Computed values

Q: What does DFT-PBEsol give for dolomite-type BaSnB2O6 (window: 120 500)?
A: The wavenumber of the most intense Raman band in the 120–500 cm⁻¹ region is 399 cm⁻¹, the Raman scattering efficiency of the strongest peak in the 120–500 cm⁻¹ range is 160.3 10⁻⁹ per cm and steradian, the combined scattering efficiency of all Raman peaks from 120 to 500 cm⁻¹ (longitudinal optical phonons omitted) is 230.0 10⁻⁹ per cm and steradian, the area of the dominant Raman band in the 120–500 cm⁻¹ window normalised to the whole-spectrum area is 57 % and the highest zone-centre vibrational wavenumber excluding the longitudinal-optical (LO) shift is 1221 cm⁻¹.